r²SCAN run on K2CuMn2S4H [Cm] finished: maximal altermagnetic spin-splitting energy = 0.24 eV, mean altermagnetic band splitting = 0.066 eV, energy of the lowest non-altermagnetic order relative to the lowest altermagnetic order = 1.1 meV per magnetic atom